Simulation summary

When CaTe [P63/mmc] is calculated with PET-OMAD-S (machine-learned potential), the volume of the unit cell (Z = 2) is 154.4 Å³. When Cs2SnI6 [Fm-3m] is calculated with PET-MAD-S 1.6 (machine-learned potential), the unit cell volume is 1617 Å³, the number of atoms in the cell is 36 and the volume per atom is 44.92 Å³. We ran HSE06 on Pb₄S₄SeSn [Imm2] and found that its unit cell volume is 535.5 Å³, its number of atoms in the cell is 20 and its volume per atom is 26.77 Å³. When the titanium niobium molybdenum nitride TiNb₂MoN₄ [Pmm2] is calculated with PBEsol, the cell volume (Z = 1) is 79.72 Å³ and the volume per atom is 9.965 Å³. We ran PBEsol on the gallium aluminum indium nitride Ga₄AlInN₆ [Cmmm] and found that its unit-cell volume (Z = 2) is 236.0 Å³. When C₁₆H₁₇NO₄ [P2₁] is calculated with r²SCAN+rVV10, the volume of the conventional unit cell (76 atoms) is 681.7 Å³. When the scandium antimonide Sc₅Sb₃ [Pnma] is calculated with r2SCAN, the cell volume V (32 atoms) is 745.6 Å³ and the volume per atom is 23.30 Å³. We ran r2SCAN on Ba₅Ga₆ intermetallic [P6₃/mcm] and found that its volume of the conventional unit cell (Z = 2) is 760.3 Å³ and its volume per atom is 34.56 Å³. We ran r2SCAN on Ni₃In₂Bi intermetallic [P6/mmm] and found that its cell volume V (12 atoms) is 214.9 Å³ and its volume per atom is 17.91 Å³. We ran LAK on cubic Laves phase GdRh₂ and found that its unit cell volume (Z = 8) is 449.8 Å³. When Tc3Ge [P63/mmc] is calculated with r2SCAN, the unit cell volume (8 atoms) is 113.7 Å³. When Cs2Sn2STe2 [C2/m] is calculated with HSE06, the unit cell volume (Z = 2) is 599.7 Å³.